formula & symmetry & method & result \\
\hline
half-Heusler LuNiBi & - & r2SCAN & mean phonon frequency (Lu) 107 cm-1; mean phonon frequency (Ni) 165 cm-1; mean phonon frequency (Bi) 103 cm-1 \\
Ba$_{5}$OS$_{4}$ & I4 & r2SCAN+rVV10 & mean phonon frequency (Ba) 88 cm-1; mean phonon frequency (O) 199 cm-1; mean phonon frequency (S) 183 cm-1 \\